Meep, on r²SCAN predicts that Ca₃Ga₃Al [Imm2] has a wire-grid extinction ratio at 193 nm of 10.2 dB and a wire-grid transmittance at 193 nm of 25 %.